{"formula": "RbCsC2N2", "sg": "Pm", "case": "1/1 SL", "xc": "HSE06", "median optical transition energy [eV]": 12.32}